Formula & Symmetry & Case & Functional & Remark & Result \\
\hline
Pd4Al3Si & R3 & - & DFT (r2SCAN) & - & optical absorption per unit volume of a small spherical particle in water between 400 and 700 nm 13 μm²/μm³; optical absorption per unit volume of a small spherical particle in water between 700 and 1350 nm 5.1 μm²/μm³ \\
Zn$_{3}$Se$_{2}$Te(0 1 0) surface & Cc, no. 9 & 12.3 Å film & hybrid DFT (HSE06) & - & average nearest-neighbor distance ⟨d$_{NN}$⟩ 2.468 Å; film thickness t from the outermost nuclear positions 10.80 Å; closest atom–atom distance 2.393 Å \\
Ru2CoPt4Ti & P4/mmm & - & DFT (PBEsol) & not the ground state & electronic DOS in a window of about ±0.2 eV centered on the Fermi energy 1.092 states/eV per atom; spin polarisation of the electronic states near the Fermi level -19.28 %; Voigt–Reuss–Hill shear modulus 150.9 GPa; Young's modulus (Voigt–Reuss–Hill average) 382.9 GPa; elastic stiffness c11 416.7 GPa; elastic stiffness c12 222.9 GPa \\
C$_{10}$H$_{8}$Br$_{4}$CdN$_{2}$(0 0 1) surface & P2$_{1}$/c, no. 14 & outermost layer H, subsurface H, from the bulk band edges & r²SCAN+rVV10 & - & surface ionization potential (IP) 6.05 eV \\
Ruddlesden-Popper Fe$_{2}$Sr$_{3}$O$_{6}$ & - & - & PBEsol+U & - & vibrational frequency with the highest IR intensity 292 1/cm; intensity of the strongest IR band 3597 km/mol; total IR intensity 8787 km/mol; highest polar LO phonon frequency 674 1/cm \\
SnIn$_{8}$ & I4/mmm, no. 139 & - & DFT (r2SCAN) & - & optical absorption per unit volume of a small spherical particle in water between 400 and 700 nm 4.0 μm²/μm³; optical absorption per unit volume of a small spherical particle in water between 700 and 1350 nm 1.2 μm²/μm³ \\
SnCdS$_{2}$ & C2/m, no. 12 & - & M06-HF & - & calculated lowest direct band-gap energy E$_{dir}$ 4.512 eV \\
Co(0001) on Ta3N5(110) (pseudobrookite structure) & - & - & r²SCAN+rVV10 with HSE06 band edges & - & electron barrier height 0.42 eV \\
Ir$_{8}$MgSr$_{3}$ & R3m, no. 160 & - & DFT (r2SCAN) & - & free-carrier plasma frequency 2.85 eV; RMS Fermi velocity 2.83 ×10⁵ m/s; product of resistivity and mean free path 19.4 ×10⁻¹⁶ Ω m²; minimum unscreened plasma frequency 2.53 eV; maximum plasma frequency 3.00 eV; ρ$_{0λ}$ along the best axis 18.1 ×10⁻¹⁶ Ω m² \\
Ni$_{4}$Ti$_{3}$Ge$_{2}$Si$_{2}$ & Immm, no. 71 & - & DFT (r2SCAN) & - & calculated bandgap energy 0.00 eV \\
MgZn$_{3}$C$_{4}$O$_{12}$ & R-3, no. 148 & - & DFT (r2SCAN) & - & specific heat at constant volume at 298 K 0.666 kJ/(kg K) \\
I4/mcm Ba3TiS5(001) on R-3m CuGaO2(01-12) & - & - & r²SCAN+rVV10 with HSE06 band edges & - & valence band offset (Ba$_{3}$TiS$_{5}$ relative to CuGaO$_{2}$) 0.483 eV; conduction band offset (Ba$_{3}$TiS$_{5}$ relative to CuGaO$_{2}$) 0.246 eV \\
ScAg$_{2}$Te$_{3}$ & P2$_{1}$/m, no. 11 & - & r²SCAN+rVV10 & - & density of states at the Fermi energy including spin-orbit interaction 0.37 per eV per atom \\
MgCN$_{2}$ (magnesium cyanamide) & R-3m, no. 166 & - & DFT (r2SCAN) & - & specific heat c at T = 300 K 1.01 kJ/(kg K) \\
CaNiAl5 & P4/mmm & - & DFT (r2SCAN) & - & V$_{zz}$(Ca) 0.76 ×10²¹ V/m²; asymmetry parameter of the electric field gradient at Ca 0.00; magnitude of e²qQ/h at the Ca site 0.745 MHz; highest Ca NQR frequency 0.160 MHz; V$_{zz}$(Ni) -0.74 ×10²¹ V/m²; asymmetry parameter of the electric field gradient at Ni 0.00 \\
OCl2 & I41/amd & at 0.5 GPa & HSE06+D3(BJ) & - & calculated bandgap energy 2.74 eV \\
WCrP2 & Pmc21 & - & DFT (r2SCAN) & - & maximum local spin magnetic moment μ$_{spin}$ within a sphere 1.83 Bohr magnetons; energy by which the best altermagnetic configuration is favored over the best non-altermagnetic one -59 meV per magnetic atom \\
spinel Sc$_{2}$ZnO$_{4}$ & - & temperature: 300 & hybrid DFT (HSE06) & - & κ$_{L}$ along c at 300 K (HSE06, phonon BTE) 15.17 W m-1 K-1 \\
Be4SO3 & Amm2 & -2% biaxial strain in the (001) plane & DFT (PBEsol) & - & softest optical mode frequency at q = 0 (negative if unstable) 133.6 1/cm; one-third of the trace of the high-frequency dielectric tensor 3.998; orientationally averaged refractive index in the long-wavelength limit 2.000 \\
Al$_{2}$TeO$_{6}$ & P-31m, no. 162 & -1.5% biaxial strain in the (11-20) plane & HLE16 & - & effective mass of electrons 0.38 m_0 \\
IrNi$_{3}$Mg$_{2}$ & R-3m, no. 166 & - & DFT (r2SCAN) & - & bare Drude plasma energy 4.15 eV; smallest eigenvalue of the unscreened plasma frequency tensor 3.85 eV; first (lowest) plasmon energy 12.33 eV; −ε′/ε″ (633 nm) 0.51; solar absorptance of an opaque sample 32 %; visible light transmittance of a 10 nm film 24 % \\
In2Ta2NbS6 & R32 & - & DFT (r2SCAN) & - & absorptive part ε$_{2}$ of the interband dielectric function averaged from 800 to 2500 nm 2.1 \\
SnSr$_{3}$N & Pm-3m, no. 221 & - & r²SCAN+rVV10 & - & Sr–N nearest-neighbor distance 2.61 Å; Sr–Sn nearest-neighbor distance 3.69 Å \\
alpha-SrCN2 & Pnma & - & DFT (r2SCAN) & - & E$_{hull}$ 0.0 meV per atom; cohesive energy (E$_{coh}$) 5.73 eV/atom; volumetric mass density 3.18 g/cc \\